PBE run on GaAlSc2O6 [No. 146], La-for-Sc substitution (site 2 of 2), 1 in 8 finished: computed largest gap near E_F = 4.418 eV, computed electronic gap between occupied and empty levels = 4.418 eV
PBEsol+D3(BJ) run on Al2InSb3 [No. 8] finished: computed largest gap near E_F = 0.822 eV, computed electronic gap between occupied and empty levels = 0.822 eV
HSE03 run on Ga2CoO4 [No. 141], Al-for-Co substitution, 1 in 4 (remark: doubtful: the moment doesn't fit the electron count, so bands are partly filled on this k-mesh) finished: computed largest gap near E_F = 1.251 eV, computed electronic gap between occupied and empty levels = 0.000 eV, total magnetic moment per cell = 3.497 μB, maximum local spin moment = 2.707 μB; vs measured: undoped Ga2CoO4 (spinel, Fd-3m): optical gap = 3.55 eV (single crystal, pseudo-direct, optical absorption)
PBEsol run on GeSi2N4 [Pm], O substituting for N (site 2 of 8), 1 in 16 finished: computed largest gap near E_F = 2.378 eV, computed electronic gap between occupied and empty levels = 0.000 eV
HSEsol run on Ge4Te3Se, 2D form finished: computed largest gap near E_F = 1.295 eV, computed electronic gap between occupied and empty levels = 1.295 eV
PBEsol run on AlGaN2 [No. 156], O-for-N substitution (next to 3 Al and 1 Ga), 1 in 18 finished: computed largest gap near E_F = 2.442 eV, computed electronic gap between occupied and empty levels = 0.000 eV
PBE run on AlGaAs2 [No. 156], Si-for-Al substitution, under -0.8% of biaxial strain in the (0001) plane, 1 in 9 finished: computed largest gap near E_F = 0.768 eV, computed electronic gap between occupied and empty levels = 0.000 eV
HSEsol run on Ge2SiN4 [R3m], neutral Si vacancy (6-fold site), 28-atom cell finished: computed largest gap near E_F = 0.801 eV, computed electronic gap between occupied and empty levels = 0.000 eV, total magnetic moment per cell = 4 μB, maximum local spin moment = 0.487 μB